Computed values

[r²SCAN] SrAgSi3 (#107): bulk modulus = 78 GPa
[r²SCAN] AlAsO4 (aluminum arsenate) (#65): bulk modulus = 237 GPa [expt.: AlAsO4 (trigonal, P3121): bulk modulus 36 GPa]